Q: What does OFR2 give for NbRu5 (space group P-62m)?
A: The volume of the conventional unit cell is 84.34 Å³, the number of formula units Z is 1 and the volume per atom is 14.06 Å³.

Q: What does PET-OMat-S (machine-learned potential) give for Ba1 Rh2 Zn1 (space group C2/m)?
A: The unit-cell volume (8 atoms) is 195.4 Å³.

Task: estimate the PBE+U result for Na3LiV2O7 (space group C2221).
Answer: unit cell volume (52 atoms) 722.3 Å³

Task: estimate the PBEsol+D3(BJ) result for Ag1 K1 S1 Se1 Zn1 (space group P-1).
Answer: conventional cell volume 230.2 Å³, number of atoms in the cell 10 and volume per atom 23.02 Å³